Simulation summary

Within r²SCAN+D3(BJ), monoclinic Ga2Sb2Te5Se (space group Cm, no. 8) (remark: doubtful) is found to have an electron effective mass of 0.31 m₀.

orthorhombic LaInSiSn (space group Pmmm, no. 47) was studied in PET-OMAD-S (machine-learned potential), where its G_H equals 29.60 GPa, its Young's modulus (Voigt–Reuss–Hill average) equals 77.85 GPa, its Voigt-Reuss-Hill Poisson ratio ν_VRH equals 0.315, its longitudinal sound velocity v_l (polycrystalline) equals 3.962 km s⁻¹, its transverse wave speed c_T in a polycrystalline solid equals 2.060 km s⁻¹ and its Debye temperature Θ_D from the average sound velocity equals 238.5 K.

Within DFT-HSE06, FeCo3Ga2 (space group P4/mmm) is found to have an electronic density of states near the Fermi level (within about 0.4 eV) of 0.269 states/eV per atom, a spin polarization near the Fermi level of -7.45 % and a largest local magnetic moment (spin contribution) of 3.239 μ_B.

monoclinic Sr2Bi2O2Se3 (space group C2/m, no. 12) was studied in DFT-r2SCAN (remark: without LO-TO splitting), where its top zone-centre optical mode equals 555 cm⁻¹.

Within r²SCAN+rVV10 with HSE06 band edges, interstitial H in CuP2Se (space group Pbca) is found to have a zero-phonon energy for hole capture at a centre of charge 0 of 0.97 eV, a structural relaxation energy after a defect of charge 0 captures a hole of 0.26 eV, an average phonon energy for hole capture in charge state 0 of 23 meV, a lower bound on the electron–phonon coupling strength (Huang–Rhys S) for hole capture at defect charge 0 of 11.2, a crossing-point barrier for nonradiative multiphonon hole capture by the center in charge state 0 of 0.49 eV and a free-to-bound emission peak (radiative hole capture, initial q = 0) of 0.71 eV.

Within r²SCAN+rVV10, FeVO4 (space group Imma) is found to have a theoretical max. energy gap near E_F of 1.080 eV and a theoretical energy gap between occupied and unoccupied states of 1.080 eV. When FeVO4 (P-1) is measured, the optical gap is 2.1 eV.

YMo6Te8 (space group R-3) was studied in r²SCAN+rVV10, where its density of states at the Fermi level with spin-orbit coupling equals 0.50 per eV per atom.

AgCrTiS4 (space group I212121) was studied in DFT-r2SCAN (remark: may be too low, without LO-TO splitting), where its phonon cutoff frequency equals 393 cm⁻¹.

Within r²SCAN+rVV10 with HSE06 band edges, Br replacing Se in monoclinic Sb4(P2Se6)3 (space group P21/c, no. 14) (Wyckoff position 4e (0.43, 0.14, 0.38), at the chemical potential limit most favorable to the defect) is found to have a formation energy with the Fermi level at midgap of 0.89 eV.

Within r²SCAN+rVV10 shifted to the HSE06 gap, rhombohedral ordered Ba0.8Ca0.2Te (space group R-3m, no. 166) is found to have a refractive index in the long-wavelength limit of 2.35, an ε_∞ of 5.53, a n(589 nm) of 2.56, a long-wavelength birefringence of 0.007, an optical anisotropy Δn (589 nm) of 0.013 and a direct-transition absorption onset at α = 1 × 10⁴ cm⁻¹ of 2.75 eV.

Within DFT-r2SCAN, monoclinic hafnium niobium sulfide HfNb2S9 (space group P21/m, no. 11) (wavelength: 633, thickness: 10) is found to have a lowest plasma energy ħω_p over all polarisations of 0.67 eV, an intermediate-to-maximum principal plasma frequency ratio of 0.42, a R at 633 nm of 32 %, a plasmonic figure of merit −ε′/ε″ at 633 nm of 0.00, a color coordinate L* of 62 and a CIE a* of 2.

Within DFT-r2SCAN, Ti3Zn2Ga (space group Cmmm) is found to have a lattice parameter a of 4.005 angstrom, a b lattice parameter of 12.02 angstrom, a c-axis lattice parameter of 3.806 angstrom, a crystallographic density D_x of 6.237 g cm⁻³ and an average distance from each atom to its closest neighbor of 2.753 angstrom.

Within r²SCAN+rVV10 and r²SCAN, trigonal W3MoSe6S2 (space group P3m1, no. 156) is found to have a largest longitudinal piezoelectric stress constant of 0.04 C/m², a largest longitudinal piezoelectric modulus d of 0.3 pC/N, a maximum shear piezoelectric coefficient d of 0.5 pC/N, an absolute hydrostatic piezoelectric constant d_h of 0.0 pC/N, a maximum longitudinal piezoelectric voltage coefficient of 2.0 mV m/N and a (k_t²)_max of 0.0 %.

Mg(OH)F (space group P212121) was studied in DFT-HSE06, where its theoretical lowest direct bandgap equals 7.74 eV and its theoretical energy gap including spin-orbit interaction equals 7.70 eV.

Within DFT-PBEsol, trigonal ordered Cd0.5Zn0.5S (space group P3m1, no. 156) (biaxial ε_∥ = +2%, (0001) plane) (remark: without LO-TO splitting) is found to have a top zone-centre optical mode of 319 cm⁻¹.

Within r²SCAN+U, a (001)-oriented surface of wolframite-type NiMoO4 (top layer O, then O, from the bulk band edges) is found to have a surface ionization potential (IP) of 8.21 eV.

The H interstitial in tetragonal beryllium tin phosphide BeSnP2 (space group I-42d, no. 122) was studied in the study of a defect (r²SCAN, against HSE06's band edges), where its mid-gap defect formation energy in the most favourable chemical-potential limit equals 1.74 eV.

monoclinic ordered Cs0.2K0.8H (space group C2/m, no. 12) was studied in HSEsol, where its theoretical E_g^dir equals 3.834 eV.

Within r²SCAN+rVV10 with HSE06 band edges, Eu replacing Hg in monoclinic Hg(NO3)(OH) (space group P21/c, no. 14) is found to have a (0/+1) level relative to the valence band maximum of 3.12 eV, a (0/+1) level's depth below the conduction band minimum of 0.66 eV and a (−1/0) level relative to the valence band maximum of 3.25 eV.

Within DFT-r2SCAN, tetragonal MgZr2Ir2 intermetallic (space group P4/mbm, no. 127) is found to have an unscreened plasma energy of the conduction electrons of 4.13 eV, a minimum unscreened plasma energy over polarizations of 3.59 eV, a position of the lowest plasmon resonance of 13.93 eV, an α_s (opaque sample) of 45 %, a visible light transmittance of a 10 nm film of 26 % and a hyperbolic bandwidth of 0.00 eV.

Within r²SCAN+U, orthorhombic magnesium iron oxide Mg3FeO4 (space group Fmmm, no. 69) is found to have an E_form of -2.63 eV atom⁻¹.

InAlF6 (space group P312) was studied in DFT-r2SCAN, where its magnetic moment per atom equals 0.00 μB per atom.

monoclinic KFeB4O6F3 (space group P21/c, no. 14) was studied in r²SCAN+U, where its paramagnetic Curie temperature θ_p equals -0.97 K.

triclinic PtC4O2N2H10Cl2 (space group P-1, no. 2) was studied in r²SCAN+rVV10, where its second-order elastic constant C44 equals 12.9 GPa, its second-order elastic constant C55 equals 7.2 GPa, its second-order elastic constant C66 equals 10.5 GPa, its second-order elastic constant C14 equals -3.3 GPa, its second-order elastic constant C15 equals 0.4 GPa and its second-order elastic constant C16 equals 2.6 GPa.